{"formula": "Ir₂Si", "sg": "Pnma", "xc": "r²SCAN", "energy of the cheapest swap of two unlike atoms [eV]": 2.53}
{"formula": "As₂In₂Sr", "sg": "P6₃/mmc", "xc": "r²SCAN", "energy of the cheapest swap of two unlike atoms [eV]": 3.03}
{"formula": "Cr₂O₇Ti₂", "sg": "P1̄", "case": "elements: metals", "xc": "r2SCAN+U", "energy of the cheapest swap of two unlike atoms [eV]": 0.11}
{"formula": "wolframite NiO₄W", "case": "elements: metals", "xc": "r²SCAN", "energy of the cheapest swap of two unlike atoms [eV]": 4.34}
{"formula": "AgGaS₅Zn₃", "sg": "P1", "xc": "r²SCAN", "energy of the cheapest swap of two unlike atoms [eV]": 0.14}
{"formula": "Sc3Si2", "sg": "P4/mbm", "case": "elements: metals", "xc": "r²SCAN", "energy of the cheapest swap of two unlike atoms [eV]": 3.60}
{"formula": "Al₄LaSr", "sg": "F4̄3m", "xc": "r²SCAN", "energy of the cheapest swap of two unlike atoms [eV]": -0.25}
{"formula": "CaZn2As2", "sg": "P-3m1", "case": "elements: metals", "xc": "r²SCAN", "energy of the cheapest swap of two unlike atoms [eV]": 2.69}
{"formula": "full-Heusler Co₂MnSb", "xc": "r²SCAN", "energy of the cheapest swap of two unlike atoms [eV]": 1.80}
{"formula": "Ca₂O₅Pd₃", "sg": "Cccm", "xc": "r²SCAN", "energy of the cheapest swap of two unlike atoms [eV]": 1.69}
{"formula": "As₂Be₂Ca", "sg": "Pnma", "xc": "r2SCAN+rVV10", "remark": "another defect is cheaper", "energy of the cheapest swap of two unlike atoms [eV]": 4.02}